Computed values

NaLiGe4O9 (Pca21) by r2SCAN => magnitude of the Li quadrupole coupling constant 0.219 MHz, maximum lithium nuclear quadrupole resonance (NQR) frequency 0.120 MHz
K2CuCl2F2 (Cmce) by r²SCAN+U => formation enthalpy -2.1 eV atom⁻¹
CsCl2 (I4/mmm) by PBEsol+D4 (remark: without LO-TO splitting) => highest Γ-point phonon frequency 346 1/cm
NbPd₆Ag (P4/mmm) by r2SCAN => unscreened intraband plasma energy 4.38 eV, minimum principal-axis bare plasma energy ħω_p,min 3.11 eV, lowest plasmon energy 8.49 eV, −ε′/ε″ (633 nm) 0.07, opaque-surface solar absorptance α_sol 38 %, T_lum (film thickness 10 nm) 11 %
film of trigonal CaZn₂As₂(101̄1) on orthorhombic KCuO₂(110) by r²SCAN+rVV10 with HSE06 band edges => valence-band offset (film minus the substrate) 2.55 eV, conduction-band offset (film minus the substrate) 0.823 eV
Cs₂MgCdBr₆ (Fm3̄m), (211) face by r²SCAN+rVV10 => E_vac − E_VBM 7.2 eV
NbPd₉Au₂ (P4/mmm) by r2SCAN (remark: metallic, and in good metals electrons carry most of the heat) => Pugh's ratio B/G 3.32, longitudinal sound velocity 4.47 km s⁻¹, speed of sound (transverse waves) 2.07 km s⁻¹, average sound speed v_avg 2.33 km s⁻¹, Debye temperature (ΘD) 279 K, minimum lattice contribution to the thermal conductivity 0.77 W/mK
Y₆CoRh₅ (Cmmm) by r2SCAN => mean Bader atomic volume of yttrium 14.7 Å³, mean Bader atomic volume of cobalt 21.4 Å³, mean Bader atomic volume of rhodium 25.8 Å³
Ru2VIn (P4/mmm) by r2SCAN => average net Bader charge per Ru atom -0.84 e, average net Bader charge per V atom 1.22 e, average net Bader charge per In atom 0.47 e
La2O2Se (P-3m1), interstitial H by HSE06 => charge-state transition level (-1/+1) referenced to the VBM 1.78 eV, charge-state transition level (-1/+1) under the CBM 1.60 eV
CaIrGe₃ (I4mm) by r2SCAN => reflectivity at 450 nm 47 %, reflectivity at 550 nm 49 %, reflectivity at 633 nm 62 %, reflectivity at 650 nm 63 %
TbNi₂P₂ (I4/mmm) by r2SCAN => real part of the dielectric function at 633 nm 2.2, ε2 at 633 nm 13